DFT results

Calculations on Ba4HfO6 (R-3c) (temperature: 300, carriers: electrons, doping: 19) with DFT (r2SCAN) yield a ratio of the best axis's peak power factor with electrons at 300 K by AMSET to the worst axis's at that doping of 1.1, a peak figure of merit with electrons at 300 K for an assumed lattice of 0.21, an electrons' deformation potential of 0.4 eV, an electronic permittivity, as AMSET was given it of 4.0, a static permittivity, as AMSET was given it of 24.7 and a polar phonon's effective energy of 51 meV.